{"formula": "Rb2SiF6", "sg": "Fm-3m", "xc": "G0W0@r2SCAN", "theoretical E_g^QP (G₀W₀) [eV]": 12.71}